Task: estimate the GGA-PBE result for Cu3Ni in Pm-3m.
Answer: unit cell volume 46.38 Å³ and number of formula units Z 1

Q: What does r2SCAN meta-GGA give for YFe2Co3 in P6/mmm?
A: The cell volume (6 atoms) is 84.84 Å³.

Q: What does WC give for ZnTaNbN4 in Imma?
A: The volume of the conventional unit cell (Z = 4) is 329.5 Å³.

Task: estimate the r2SCAN+D3(BJ) result for Pt3SeS3Te2 in P3m1.
Answer: cell volume V (9 atoms) 184.4 Å³

Task: estimate the r2SCAN meta-GGA result for lithium strontium orthosilicate (Li2SrSiO4) in P3_121.
Answer: unit-cell volume 271.2 Å³ and number of atoms in the cell 24

Q: What does GGA-PBEsol give for La2InS4Cl in C2/m?
A: The unit-cell volume is 363.4 Å³ and the number of formula units Z is 2.

Task: estimate the SevenNet-0 (machine-learned potential) result for molybdenum hemicarbide (Mo2C) in Fd-3m.
Answer: conventional cell volume (48 atoms) 611.6 Å³

Q: What does PET-OMat-S (machine-learned potential) give for In2ScAlN4 in Cm?
A: The cell volume is 227.8 Å³ and the number of atoms in the cell is 16.

Task: estimate the vdW-DF3-opt2 result for Zn3In2S6 in P3m1.
Answer: unit cell volume (Z = 1) 237.4 Å³ and volume per atom 21.58 Å³

Task: estimate the AM05 result for NbCd3 in Pm-3m.
Answer: conventional cell volume 76.26 Å³ and number of atoms in the cell 4

Q: What does GGA-PBEsol give for MgIr6Ga6 in P6/mmm?
A: The unit cell volume (13 atoms) is 203.2 Å³.

Task: estimate the r2SCAN meta-GGA result for chromium gallium carbide (Cr2GaC) in R-3m.
Answer: cell volume V (hexagonal axes) 142.8 Å³ and number of atoms in the cell 12